First-principles data

PBEsol run on ZnBeTe2 (P3m1, trigonal) finished: lowest zone-center optical phonon frequency (negative if imaginary) = 50.80 cm⁻¹, average high-frequency dielectric constant = 8.068, mean κ_lat (T = 300 K) = 20.98 W m⁻¹ K⁻¹, lattice thermal conductivity κ⊥ (normal to c) at room temperature = 22.85 W m⁻¹ K⁻¹, κph ∥ c at room temperature = 17.24 W m⁻¹ K⁻¹, average κL at room temperature (isotopically pure) = 22.97 W m⁻¹ K⁻¹
PBEsol run on magnesium orthostannate (C2/m, monoclinic) finished: lowest zone-center optical phonon frequency (negative if imaginary) = 173.9 cm⁻¹, average high-frequency dielectric constant = 3.422, long-wavelength refractive index n∞ averaged over polarisation directions = 1.850